DFT results

crystal & symmetry & system & theory & remark & cubic forces at classical thermal displacements percent of harmonic & four phonon percent of heat carrying phonons scattering & tunnelling percent of conductivity \\
\hline
rhombohedral LuCuO$_{2}$ & R$\bar{3}$m & 600 K & DFT-r2SCAN & - & 27 & 24 & 2 \\
hexagonal ordered BaAgSb$_{0.5}$P$_{0.5}$ & P$\bar{6}$m2 & 600 K & r2SCAN+rVV10 & These force constants put the top of the spectrum at 240 cm⁻¹, where frozen waves give 228, so the fit is doubtful & 30 & 21 & 10 \\
rhombohedral BaCo$_{2}$(PO$_{4}$)$_{2}$ & R$\bar{3}$ & 300 K & r2SCAN+U & - & 14 & 9 & 7 \\
orthorhombic Cs$_{2}$LiMnO$_{4}$ & Cmc2$_{1}$ & 300 K & r2SCAN+U & - & 20 & 16 & 16 \\
orthorhombic YCuO$_{3}$ & Pbcm & 300 K & DFT-r2SCAN & - & 15 & 4 & 3 \\
Sr4FePtO8 & Cmmm & at 300 K & r2SCAN+U & - & 17 & 13 & 15 \\
TaMnFeGe & F-43m & at 300 K & DFT-r2SCAN & - & 10 & 3 & 0.00 \\
monoclinic Ca$_{2}$LaInSe$_{4}$ & P2/m & 300 K & r2SCAN+rVV10 & These force constants put the top of the spectrum at 230 cm⁻¹, where frozen waves give 243, so the fit is doubtful & 21 & 11 & 8 \\
tetragonal Al$_{2}$SeS$_{2}$ & I4$_{1}$md & 300 K & r2SCAN+rVV10 & - & 17 & 17 & 2 \\
monoclinic InGa$_{2}$MoO$_{6}$ & C2/c & 300 K & r2SCAN+U & - & 16 & 4 & 1 \\
Ca3HfZr2N6 & C2/m & at 600 K & DFT-r2SCAN & - & 16 & 14 & 15 \\
fergusonite-type neodymium orthotantalate & - & 300 K & DFT-r2SCAN & - & 14 & 7 & 8 \\
orthorhombic Nd$_{4}$O$_{4}$Se$_{3}$ & Amm2 & 600 K & DFT-r2SCAN & - & 24 & 10 & 11 \\
titanite-type CaGe$_{2}$O$_{5}$ & C2/c & 300 K & DFT-r2SCAN & - & 14 & 6 & 8 \\
hexagonal Ba$_{3}$Mn$_{2}$HfO$_{9}$ & P6$_{3}$/mmc & 300 K & r2SCAN+U & - & 13 & 5 & 7 \\
BiCuO3 & Pnma & at 600 K & DFT-r2SCAN & - & 21 & 15 & 14 \\